Calculated properties

Within DFT-LDA, YScCu2Si2 (space group Imm2) (remark: doubtful: it includes the strain energy of another functional's geometry) is found to have a heat of formation of -0.7 eV atom⁻¹.

Li3PSe4 (space group Pmn21) (at 6 GPa) was studied in GW (G0W0 from HSE06), where its calculated E_gap equals 3.6 eV.

Ca4 Ge1 O8 Si1 (space group P2_1/m, #11) was studied in G0W0 from r2SCAN, where its calculated G₀W₀ quasiparticle band gap equals 6.78 eV.

Ca1 O6 Ta2 (space group P4/mmm, #123) was studied in HSE06 hybrid DFT, where its calculated E_gap equals 3.5 eV. Experiment gives Ca1 O6 Ta2 (phase not stated) a band gap of 4.0 eV.

Al8As7N (space group F-43m) was studied in r2SCAN+rVV10 (remark: doubtful: it includes the strain energy of another functional's geometry), where its heat of formation equals -0.6 eV atom⁻¹.

Cr1 F4 Mn1 (space group P2_1/c, #14) was studied in r2SCAN+U, where its m_n* at 18° to the bc-plane normal equals 0.73 mₑ, its electron effective mass along b equals 0.97 mₑ and its electron effective mass at 18° from the c axis equals 1.1 mₑ.

Within r2SCAN meta-GGA, Au2 Ca1 F8 (space group P4/mcc, #124) is found to have a bulk modulus B of 22 GPa.

Within MACE-MPA-0 (machine-learned potential), Cd1 Ge2 Ir2 (space group I4/mmm, #139) is found to have a heat of formation of -0.1 eV atom⁻¹.

Pt2 Rh1 Sn1 (space group P4/mmm, #123) was studied in r2SCAN meta-GGA, where its Pt 5d partial density of states at the Fermi level per eV per Pt atom equals 0.69, its Rh 4d partial density of states at the Fermi level per eV per Rh atom equals 1.16, its Sn 5s partial density of states at the Fermi level per eV per Sn atom equals 0.008 and its Sn 5p partial density of states at the Fermi level per eV per Sn atom equals 0.014.

Within r2SCAN meta-GGA, Au1 La3 Zn1 (space group Cmcm, #63) is found to have a 3d orbital population per Zn atom (occupied states) of 9.9 and a centre of gravity of the occupied Zn 3d states with respect to the Fermi energy of -7.30 eV.

The (001) face of Ir2 Nb5 Ti1 (space group P-4m2, #115) (Ti termination above Nb2Ir) was studied in r2SCAN meta-GGA, where its work function Φ equals 3.6 eV.

Within r2SCAN meta-GGA, BaPt4Ge (space group C2/m) is found to have a density of states at the Fermi energy of 0.33 per eV per atom.

Within r2SCAN+rVV10, Ag1 Ba1 S4 Ta1 (space group P2_1/m, #11) is found to have an energy separation ΔE to the next valence band of 0.00 eV.

Co1 Cr1 Ru1 Si1 (space group F-43m, #216) was studied in r2SCAN meta-GGA, where its absorption cross section per unit volume of a small sphere in water from 400 to 700 nm equals 6.3 μm²/μm³ and its absorption cross section per unit volume of a small sphere in water from 700 to 1350 nm equals 3.5 μm²/μm³.

Within r2SCAN meta-GGA, Al3 O8 Pb2 Sm1 (space group Pn-3m, #224) is found to have an average QTAIM atomic volume of Pb of 25.3 Å³, an average QTAIM atomic volume of Sm of 15.5 Å³, an average QTAIM atomic volume of Al of 3.5 Å³ and an average QTAIM atomic volume of O of 17.3 Å³.

Within r2SCAN+rVV10, HgMg3Se3Te (space group P3m1) is found to have an electron band mass of 0.14 mₑ.